Computed values

RbFe₂Se₃ in Cmcm (at 600 K) was studied in r²SCAN+rVV10, where its κph equals 0.56 W/mK, its isotopically pure lattice thermal conductivity equals 0.57 W/mK, its lattice thermal conductivity of a polycrystal with 100 nm grains equals 0.53 W/mK, its lattice component of thermal diffusivity equals 0.36 mm²/s, its CV/V equals 1.58 MJ/(m³ K) and its anharmonic phonon line width in % of frequency (heat-capacity-weighted average) equals 6.0.

Within r²SCAN+U, CoTeO₄ in P2₁/c (at 600 K) is found to have a lattice contribution to the thermal conductivity parallel to a of 6.2 W/mK, a lattice thermal conductivity κl in the b direction of 6.9 W/mK and a κL,c of 9.3 W/mK.

Mg₃Hf₂ZrN₆ in C2/m (at 600 K) was studied in r2SCAN, where its κph equals 5.7 W/mK, its isotopically pure lattice thermal conductivity equals 5.8 W/mK, its lattice thermal conductivity of a polycrystal with 100 nm grains equals 4.0 W/mK, its lattice component of thermal diffusivity equals 1.7 mm²/s, its CV/V equals 3.40 MJ/(m³ K) and its anharmonic phonon line width in % of frequency (heat-capacity-weighted average) equals 4.7.

Within r²SCAN+rVV10, CdGaSbS in R3m (at 300 K) is found to have a lattice contribution to the thermal conductivity parallel to a of 13 W/mK, a lattice thermal conductivity κl in the b direction of 13 W/mK and a κL,c of 11 W/mK.

Within r2SCAN, AuInS₂ in P6₃/mmc (at 600 K) is found to have a lattice contribution to the thermal conductivity parallel to a of 2.6 W/mK, a lattice thermal conductivity κl in the b direction of 2.6 W/mK and a κL,c of 5.9 W/mK.

Within r²SCAN+rVV10, CuMgInTe₃ in Cm (at 300 K) is found to have a lattice contribution to the thermal conductivity parallel to a of 5.7 W/mK, a lattice thermal conductivity κl in the b direction of 7.2 W/mK and a κL,c of 5.5 W/mK.

Within r2SCAN, BaGe₂O₅ in Cmce (at 300 K) is found to have a lattice contribution to the thermal conductivity parallel to a of 6.6 W/mK, a lattice thermal conductivity κl in the b direction of 5.2 W/mK and a κL,c of 2.4 W/mK.

Within r²SCAN+rVV10, Ba₅CaTe₆ in C2/m (at 300 K) is found to have a κph of 3.5 W/mK, an isotopically pure lattice thermal conductivity of 3.5 W/mK, a lattice thermal conductivity of a polycrystal with 100 nm grains of 2.4 W/mK, a lattice component of thermal diffusivity of 3.5 mm²/s, a CV/V of 0.99 MJ/(m³ K) and an anharmonic phonon line width in % of frequency (heat-capacity-weighted average) of 1.5.